Computed values

| compound | space group | case | functional | remark | result |
|---|---|---|---|---|---|
| GaP | - | oxygen on the phosphorus site paired with cadmium on the gallium site | r²SCAN | - | metastable (−/0) acceptor level above the valence band 1.54 eV; metastable (2−/−) double acceptor level above the valence band 1.58 eV |
| CuAu-I ordered In0.5Ga0.5As | No. 115 | hydrogen interstitial defect paired with tin on the indium site, ordered alloy | HSE06 | - | metastable (0/+) donor level above the valence band 0.10 eV; metastable (0/+) donor level below the conduction band 0.53 eV |
| zircon-type ZrSiO4 | - | nitrogen on the oxygen site paired with nitrogen on the oxygen site | r²SCAN | - | metastable (+/2+) double donor level above the valence band 0.78 eV; metastable (−/0) acceptor level above the valence band 2.72 eV; metastable (2−/−) double acceptor level above the valence band 2.19 eV |
| HfO2 | No. 29 | hydrogen interstitial defect paired with titanium on the hafnium site | r²SCAN | - | metastable (−/0) acceptor level above the valence band 3.53 eV; metastable (2−/−) double acceptor level above the valence band 3.46 eV; metastable (4−/3−) transition level above the valence band 5.08 eV; metastable (5−/4−) transition level above the valence band 5.07 eV |
| wurtzite BeO | P63mc | O vacancy | PBE0 | - | metastable (−/0) acceptor level above the valence band 8.96 eV; metastable (2−/−) double acceptor level above the valence band 8.63 eV; metastable (3−/2−) triple acceptor level above the valence band 9.33 eV |
| rutile GeO2 | P42/mnm | vacancy of Ge next to a vacancy of O | r²SCAN | the host may rearrange around v_Ge–v_O(+1); v_Ge–v_O can rearrange into a lower defect | metastable (0/+) donor level above the valence band 0.15 eV |
| ZnSe | - | hydrogen interstitial defect | r²SCAN | - | metastable (0/+) donor level above the valence band 1.77 eV; metastable (−/0) acceptor level above the valence band 0.84 eV |
| beta-Ga2O3 | C2/m | Al on Ga's site next to C on O's site | PBE0 | Al_Ga–C_O(+4) has rearranged away from the named sites | metastable (3+/4+) transition level above the valence band 2.70 eV |
| ordered Hf0.5Zr0.5O2 | No. 7 | oxygen monovacancy paired with fluorine on the oxygen site, ordered alloy | PBE0 | - | metastable (−/0) acceptor level above the valence band 5.48 eV; metastable (2−/−) double acceptor level above the valence band 5.49 eV; metastable (3−/2−) triple acceptor level above the valence band 5.48 eV |
| hexagonal La2O3 | - | carbon on the oxygen site | HSE06 | the host may rearrange around C_O(+4) | metastable (4+/5+) transition level above the valence band 1.63 eV; metastable (4+/5+) transition level below the conduction band 3.68 eV; metastable (3+/4+) transition level above the valence band 3.20 eV; metastable (3+/4+) transition level below the conduction band 2.11 eV |
| InGaZnO4 | No. 10 | nitrogen on the oxygen site paired with magnesium on the zinc site, ordered alloy | r²SCAN | Mg_Zn–N_O(+4) has rearranged away from the named sites; Mg_Zn–N_O(+4) may not be converged | metastable (3+/4+) transition level above the valence band -0.07 eV |
| bixbyite In2O3 | - | tin on the indium site paired with carbon on the oxygen site | HSE06 | - | metastable (3+/4+) transition level above the valence band 1.95 eV; metastable (3+/4+) transition level below the conduction band 0.65 eV; metastable (2+/3+) triple donor level above the valence band 2.00 eV; metastable (2+/3+) triple donor level below the conduction band 0.61 eV; metastable (+/2+) double donor level above the valence band 2.34 eV; metastable (+/2+) double donor level below the conduction band 0.26 eV |
| anatase TiO2 | I41/amd | N on O's site next to interstitial H | r²SCAN | N_O–H_i(+6) may not be converged | metastable (6+/7+) transition level above the valence band 0.14 eV; metastable (5+/6+) transition level above the valence band 1.34 eV |
| 4H-SiC | P63mc | Mg on Si's site next to interstitial F | HSE06 | - | metastable (2−/−) double acceptor level above the valence band 2.50 eV; metastable (2−/−) double acceptor level below the conduction band 0.64 eV; metastable (3−/2−) triple acceptor level above the valence band 2.12 eV; metastable (3−/2−) triple acceptor level below the conduction band 1.02 eV |
| cubic Y2O3 | No. 206 | silicon on the yttrium site | r²SCAN | - | metastable (0/+) donor level above the valence band 4.15 eV; metastable (−/0) acceptor level above the valence band 3.70 eV |
| wurtzite AlN | P63mc | O on N's site | r²SCAN | - | metastable (0/+) donor level above the valence band 4.69 eV; metastable (−/0) acceptor level above the valence band 4.53 eV |
| sapphire (Al2O3) | - | silicon on the aluminum site paired with carbon on the oxygen site | HSE06 | C_O–Si_Al(+5) has rearranged away from the named sites; C_O–Si_Al(+5) may not be converged; the host may rearrange around C_O–Si_Al(+5) | metastable (4+/5+) transition level above the valence band 1.65 eV; metastable (4+/5+) transition level below the conduction band 6.46 eV |
| HfSiO4 | I41/amd | N on O's site next to interstitial H | HSE06 | N_O–H_i(-2) is lower with its parts further apart | metastable (2−/−) double acceptor level above the valence band 4.88 eV; metastable (2−/−) double acceptor level below the conduction band 2.36 eV |
| cubic Sc2O3 | - | zirconium on the scandium site paired with magnesium on the scandium site | r²SCAN | - | metastable (−/0) acceptor level above the valence band 4.59 eV; metastable (2−/−) double acceptor level above the valence band 4.58 eV |
| MgO | - | hydrogen interstitial defect paired with gallium on the magnesium site | HSE06 | - | metastable (2−/−) double acceptor level above the valence band 5.97 eV; metastable (2−/−) double acceptor level below the conduction band 0.57 eV |
| GaN | - | phosphorus on the nitrogen site paired with lithium on the gallium site | HSE06 | Li_Ga–P_N(+4) can rearrange into a lower defect; Li_Ga–P_N(+4) has rearranged away from the named sites; Li_Ga–P_N can rearrange into a lower defect | metastable (3+/4+) transition level above the valence band 1.75 eV; metastable (3+/4+) transition level below the conduction band 1.44 eV |
| zinc-blende CdTe | F-43m | Ga on Cd's site next to a vacancy of Cd | HSE06 | - | metastable (0/+) donor level above the valence band 0.44 eV; metastable (0/+) donor level below the conduction band 1.07 eV; metastable (−/0) acceptor level above the valence band 0.22 eV; metastable (−/0) acceptor level below the conduction band 1.30 eV |
| 2H-MoS2 | No. 194 | hydrogen interstitial defect paired with chlorine on the sulfur site | r²SCAN | - | metastable (+/2+) double donor level above the valence band 0.33 eV; metastable (0/+) donor level above the valence band 0.35 eV |
| monoclinic ZrO2 | - | oxygen monovacancy paired with tantalum on the zirconium site | r²SCAN | - | metastable (2−/−) double acceptor level above the valence band 4.31 eV; metastable (3−/2−) triple acceptor level above the valence band 4.40 eV |